formula & space group & theory & mean linear thermal expansion coefficient at 300 K within the full quasi-harmonic approximation (r2SCAN) [10⁻⁶/K] & fraction of the positive contribution to thermal expansion canceled by modes with negative Grüneisen parameters at 300 K (r2SCAN) [%] \\
\hline
tetragonal ordered ZnGe$_{0.5}$Si$_{0.5}$P$_{2}$ & I$\bar{4}$ & DFT (r2SCAN) & 5.9 & 3 \\